DFT results

r²SCAN gives URh2Si2 (uranium rhodium silicide) [I4/mmm, No. 139] a D_calc of 10.11 g/cc, a cohesive energy Ec of 6.11 eV per atom and a DOS at EF of 0.57 per eV per atom.
r²SCAN predicts that Hf2Zr2Cu3 [P6/mmm] has an enthalpy of formation of -0.06 eV per atom.
r²SCAN predicts that the Eu-Au-Bi compound EuAuBi [P6_3mc, No. 186] has a largest atomic magnetic moment of 6.88 μ_B, a volume magnetization μ0M of 0.97 T, a magnitude of the spin polarization at the Fermi level of 68 % and a min(E_non-FM) − EFM of 4 meV per magnetic atom.
PBE gives Cs5GdS4 (cesium gadolinium sulfide) [I-4, No. 82] an enthalpy of formation of -1.32 eV per atom.
r²SCAN gives K2FeIO6 [Fm-3m, No. 225] a D_calc of 4.92 g/cc, a signed distance to the hull of all other phases (positive above) of 59 meV per atom and a cohesive energy Ec of 3.66 eV per atom.
HSEsol predicts that Cs2LuBr5 (cesium lutetium bromide) [Pnma, No. 62] has a magnetization M of 0.00 μ_B/atom.
r²SCAN gives the Lu-Co-Zn-Ga compound LuCoZnGa4 [P4/mmm, No. 123] a signed distance to the hull of all other phases (positive above) of 2 meV per atom and a DOS at EF of 0.33 per eV per atom.
PBEsol predicts that Th3Cd2C (thorium cadmium carbide) [P4_132, No. 213] has a spin polarization P of the electric current (P < 0 for minority spin) of 0.0 %.
LDA predicts that Ba2TeSe [P4/mmm, No. 123] has a modulus of rigidity (Hill average) of 21.35 GPa, a Hill-averaged Young's modulus of 54.20 GPa, a highest Γ-point phonon frequency of the simulation cell of 129.5 cm^-1, an alloy formation enthalpy from the Fm-3m parent compounds BaSe and BaTe of 36.58 meV per atom, a νH of 0.269 and an isotropic aggregate VP of 3.565 km/s.
PBE gives MnP-type molybdenum monoarsenide [Pnma, No. 62] a D_calc of 8.64 g/cc, a signed distance to the hull of all other phases (positive above) of 51 meV per atom, a cohesive energy Ec of 4.87 eV per atom and a DOS at EF of 0.58 per eV per atom.
LDA predicts that BeHgS2 (beryllium mercury sulfide) [P-4m2, No. 115] has an average electron effective mass of 0.16 m_0.
GFN1-xTB (tight binding) predicts that In3BN4 [R-3m, No. 166] has a lowest ω_opt(Γ) (< 0 if imaginary) of -699.6 cm^-1.
PBEsol gives ScIn2AlN4 (scandium indium aluminum nitride) [Cmmm, No. 65] a θD from elastic constants of 621.9 K.
r²SCAN gives SrAcAlO4 (strontium actinium aluminum oxide) [I4mm, No. 107] a low-frequency dielectric constant of 18.1.
r²SCAN+rVV10 predicts that Cs2AcBr5 (cesium actinium bromide) [Cmcm, No. 63] has an atomic volume of 41.7 Å^3/atom.
r²SCAN+U predicts that Mn5F12 (manganese fluoride) [R-3, No. 148] (remark: the magnetic order is undecided) has a magnetization M of 0.18 μ_B/atom.
r²SCAN+rVV10 gives Na3AgO2 (sodium silver oxide) [R-3c, No. 167] a D_calc of 3.80 g/cc and a cohesive energy Ec of 3.11 eV per atom.
r²SCAN gives Mg3Rh2B10 (magnesium rhodium boride) [Cmmm, No. 65] an enthalpy of formation of -0.19 eV per atom.
r²SCAN predicts that YAu2Sn [Fm-3m] (no spin) has a theoretical energy band gap of 0.00 eV.
PBEsol predicts that SrPd2As2 [I4/mmm] has a density of electronic states g(E) within roughly 0.2 eV on either side of the Fermi level of 0.384 states/eV per atom.
PBEsol predicts that barium carbonate (BaCO3) [R3m, No. 160] (uniaxial strain ε = +4.5% along [0001]) (remark: doubtful) has a harmonic mean of the directional hole effective masses of 2.364 m_0.
r²SCAN gives SrAlSn [P3m1] a solar absorption efficiency of a flat surface of 56 %, a −ε1/ε2 at 800 nm of 0.00, a 800 nm reflectivity of 33 %, a visible light transmittance of a film 10 nm thick of 25 %, a ΔR between polarizations at 800 nm of 0 points and a ratio of the second-largest to the largest principal plasma energy of 1.
r²SCAN gives Ni2In-type MnNiGe a D_calc of 7.92 g/cc, a cohesive energy Ec of 4.21 eV per atom and a DOS at EF of 0.47 per eV per atom.
PBE+D3(BJ) gives a freestanding sheet of 1T'-molybdenum(IV) telluride (1 ML) a cleavage energy of 0.58 J m⁻².
r²SCAN, of the electrons alone, at long wavelengths gives Pb(BF4)2 [P-3m1] a refr. index of 1.455 and a birefringence of 0.065.
r²SCAN+rVV10 gives HgAs2 (mercury arsenide) [Pna2_1, No. 33] an enthalpy of formation of 0.06 eV per atom.
r²SCAN+rVV10 gives KAg2P3 [C2/c] a magnetization M of 0.00 μ_B/atom.
r²SCAN gives Hf2Ge2Te5Se [Cm] an optical dielectric constant calculated with r2SCAN of 13.23.
PBE gives K2B3O4F(BF4)2 [P1] an enthalpy of formation of -2.78 eV per atom.
PBEsol predicts that GaAl2P2As [I-4m2] has a harmonic mean of the directional hole effective masses of 0.257 m_0, a modulus of rigidity (Hill average) of 45.39 GPa, a Hill-averaged Young's modulus of 114.7 GPa, an elastic constant C11 of 150.8 GPa and an elastic constant C12 of 31.90 GPa.
PBEsol predicts that the Al-Cu compound AlCu [P2_1/m, No. 11] ((010) in-plane biaxial strain of +2%, no out-of-plane cell relaxation) has a theoretical energy band gap of 0.00 eV. In the lab, unstrained AlCu (body-centered orthorhombic) shows a band gap of 0 eV (metallic, no gap).
r²SCAN+U gives MnV2O7 (manganese vanadium oxide) [P-1, No. 2] a D_calc of 2.83 g/cc and a signed distance to the hull of all other phases (positive above) of 34 meV per atom.